First-principles data

1. CdGa4As4Se (R3m), N on Se's site, in the growth that favours it most: r2SCAN with HSE06 band edges formation energy (charge 0, Fermi level at VBM) 1.95 eV, formation energy (charge -1, Fermi level at VBM) 1.99 eV
2. non-crystalline SiC0.176 (2.435 g/cc): r2SCAN with HSE06's shift (remark: a learned potential made the glass; this method failed a lab check: refractive index) optical constant n at 633 nm 3.943
3. T2-MgAl2C2, C_i: r2SCAN with HSE06 band edges (−/2−) thermodynamic transition level above the valence band edge 1.91 eV, (−/2−) thermodynamic transition level below the conduction band edge 0.58 eV
4. PtTe2/MoSe2 bilayer: r2SCAN+rVV10 with HSE06 band edges (remark: this method failed a lab check: barrier for holes) barrier height for holes going from MoSe2 to PtTe2 -0.990 eV